First-principles data

According to r2SCAN+rVV10, a hexagonal GaS(0001)/cubic BeSe(111)A junction has an interfacial work of separation of 0.336 J/m², a shortest distance across the interface of 2.60 Å and an interfacial dipole shift of -0.902 eV.
At the MPB, on r2SCAN+rVV10 with the gap of HSE06 level, lanthanum zirconium sulfide (La₂ZrS₅) (Pnma) shows a minimum wavelength for anomalous GVD in a waveguide of 768 nm.
At the r2SCAN+rVV10 level, Rb2BaMgBr6 (P21/c) shows a formation enthalpy of -2.04 eV atom⁻¹.
At the r2SCAN+rVV10 level, rock-salt RbI (Fm-3m) shows a max. AOFM for longitudinal acoustic waves of 28.80 10⁻¹⁵ s³/kg, a Brillouin figure (n⁷p²/ρv)_max of 228.8 10⁻⁹ m² s/kg and an orientation-averaged dn/dp of 35.50 10⁻³ per GPa.
At the r2SCAN meta-GGA level, Al₆N₃P₂As (Pmm2) shows a formation enthalpy of -0.55 eV atom⁻¹.
According to r2SCAN+U+rVV10, TlMnBr₂Cl (P4/mmm) has a calculated minimum direct energy gap of 3.77 eV and a calculated SOC-corrected band gap of 3.28 eV.
According to r2SCAN meta-GGA, LuYCo4 (Immm) has a mean atomic volume of 17.1 Å³/atom.
According to r2SCAN+rVV10, P4S3I2 (P-1) has an average Bader volume per P atom of 21.2 Å3, an average Bader volume per S atom of 28.3 Å3 and an average Bader volume per I atom of 45.0 Å3.
According to r2SCAN meta-GGA, manganese telluride (MnTe) (I4/m) (remark: doubtful: the cell is unstable against strain in DFT) has an elastic stiffness coefficient c44 of 17.82 GPa, a VRH Poisson's ratio of 0.339, a polycrystalline longitudinal elastic wave velocity vl of 3.183 km s⁻¹, a polycrystalline transverse sound velocity of 1.571 km s⁻¹ and an elastic-constant Debye temperature TD of 175.1 K. As measured, MnTe (hexagonal, P63/mmc) has a longitudinal speed of sound of 3.42 km/s (82 K, in 40 kOe magnetic field), a transverse speed of sound of 1.73 km/s (321 K, in 40 kOe magnetic field) and a Debye temperature of 160 K.
At the r2SCAN+rVV10 level, KAuZrTe₂Se (P2₁/m) shows a NN Au–Se separation of 2.59 Å, a NN Zr–Se separation of 2.71 Å, a NN Au–Te separation of 2.81 Å, a NN Zr–Te separation of 2.84 Å and a NN K–Se separation of 3.31 Å.
According to r2SCAN meta-GGA, BaIrZn₃ intermetallic (Pm-3m) has a bulk modulus B0 of 76 GPa.
At the HSE06 hybrid DFT level, PmCl₂F (R3m) (remark: 4f levels left out) shows a calculated energy band gap of 5.64 eV.
At the r2SCAN+U+rVV10 level, KMoH₂Cl₈ (P-1) shows a hole mass mh along the layers of 5.4 mₑ, a density-of-states mass md* for holes of 6.7 mₑ, an effective density of states for holes at T = 300 K of 4.3e+20 per cm³, an energy separation to the next valence band of the same spin of 0.31 eV and a depth of the opposite-spin valence-band top below the VBM of 0.45 eV.
According to r2SCAN meta-GGA, magnesium tin germanide (Mg₅Sn₂Ge₂) (Cmce) has a DOS at EF of 0.17 per eV per atom.
At the r2SCAN with HSE06 band edges level, a native O interstitial (Oᵢ) in lithium uranium oxide (Li₄UO₅) (I4/m) shows a free-to-bound emission linewidth at 300 K (hole capture in charge state -2) of 0.73 eV.
At the r2SCAN with HSE06 band edges level, a F substitutional on O (F_O) in barium samarium platinum oxide (BaSm₂PtO₅) (P4/mbm) (2b site (0, 0, 0.5)) shows a free-to-bound emission linewidth at 300 K (hole capture in charge state 0) of 0.70 eV.
At the r2SCAN meta-GGA level, a (10-10) slab of NiRh₃Ga₂ intermetallic (P-3m1) (top layer a half-occupied layer of NiRh, then RhGa) shows a shift of the outer Ni atoms toward the vacuum, relative to the slab midplane of -0.15 Å and a shift of the outer Rh atoms toward the vacuum, relative to the slab midplane of -0.29 Å.
At the r2SCAN+rVV10 level, C₁₂H₁₉Cl₃O₃Si₂ (P-1) shows a me* (DOS) of 6.7 mₑ, an effective conduction band density of states (300 K) of 4.4e+20 per cm³, an energy separation to the next conduction band of 0.01 eV, a hole effective mass of 9.9 mₑ, a density-of-states mass md* for holes of 6.9 mₑ and an effective density of states for holes at T = 300 K of 4.5e+20 per cm³.
According to r2SCAN meta-GGA, iron cobalt ruthenium phosphide (Fe₂CoRuP₂) (Pmc2₁) has a number of 3p electrons per phosphorus atom in filled states of 3.6 and a phosphorus 3p band centre (filled states only, Fermi level at zero) of -5.96 eV.
At the r2SCAN meta-GGA level, palladium phosphide (PdP₂) (C2/c) (for T = 600 K) shows a median phonon mean free path for heat conduction of 87 nm, a thermal-conductivity-weighted median phonon group velocity of 3.1 km s⁻¹ and a median relaxation time τ of the heat carriers of 27 ps.
According to r2SCAN and PBEsol+U, PuOBr (P4/nmm) has a strongest IR peak position of 249 cm^-1, an IR intensity of the most intense mode of 1762 km/mol, a sum of IR intensities of 2259 km/mol and a frequency of the highest polar LO mode of 528 cm^-1.
At the r2SCAN meta-GGA level, Zr3IrCu2Al3 (P-62m) shows a real part of the relative permittivity at 633 nm of -0.04 and an imaginary part of the relative permittivity at 633 nm of 22.
According to r2SCAN meta-GGA, Ti4MoIr3 (I4/mmm) has an a of 4.404 Å and a c-axis length of 12.32 Å.
According to r2SCAN-L, CrAuPd₆ intermetallic (P4/mmm) (remark: not the ground state) has a density of states N(E) averaged over approximately EF ± 0.2 eV of 1.336 states/eV per atom, a spin polarization around the Fermi energy of 30.97 % and a maximum atom-resolved spin moment of 2.970 Bohr magnetons.